First-principles data

SevenNet-l3i5+D3(BJ) (machine-learned potential) run on PtSn₂SSe₅ (Cm) finished: cell volume (Z = 2) = 418.8 Å³
DFT-PBEsol run on AlGa₂In₃P₂As₄ (P1) finished: cell volume (12 atoms) = 291.9 Å³
r2SCAN+rVV10 run on CaCs₃Ge₂Cl₉ (P3̄m1) finished: cell volume = 444.6 Å³, number of atoms in the cell = 15
DFT-r2SCAN run on FeAu₅ intermetallic (C2/m) finished: cell volume = 203.0 Å³, number of formula units Z = 2, volume per atom = 16.92 Å³